DFT results

Task: estimate the r2SCAN result for Ta4C3 in R3m.
Answer: heat of formation -0.66 eV atom⁻¹

Q: What does r²SCAN+rVV10 give for InAl4P5 in I-4?
A: The heat of formation is -0.65 eV atom⁻¹.

Q: What does r²SCAN+D4 give for Ga2Se5 in I4/m?
A: The heat of formation is -0.46 eV atom⁻¹.

Task: estimate the r²SCAN+rVV10 result for C7H2NBr3 in P21/m.
Answer: heat of formation 0.18 eV atom⁻¹

Q: What does r2SCAN give for Hf7Ti5Sb4As2 in Immm?
A: The heat of formation is -0.68 eV atom⁻¹.

Q: What does PBEsol give for NiRuAl2 in P4/mmm?
A: The heat of formation is -0.69 eV atom⁻¹.

Task: estimate the r2SCAN result for Li3GaN2 in Ia-3.
Answer: heat of formation -0.66 eV atom⁻¹

Task: estimate the r2SCAN result for MoAl2 in P6222.
Answer: heat of formation -0.17 eV atom⁻¹

Q: What does r²SCAN+U give for Rb2MnCl6 in Fm-3m?
A: The heat of formation is -1.65 eV atom⁻¹.

Q: What does HSE06 give for TlBiCdF6 in P-6?
A: The heat of formation is -2.22 eV atom⁻¹.

Task: estimate the PBE result for Na4WO5 in P4/n.
Answer: heat of formation -1.97 eV atom⁻¹

Task: estimate the HSE06+D3 result for SnSe2 in P4_2/nmc.
Answer: heat of formation -0.37 eV atom⁻¹
When SnSe2 (P-3m1) is measured, the formation enthalpy is -124.7 kJ/mol, or -0.4308 eV/atom (298 K).